Simulation summary

quaternary Heusler MnCoNiAl was studied in DFT-r2SCAN, where its unit cell volume (16 atoms) equals 188.2 Å³.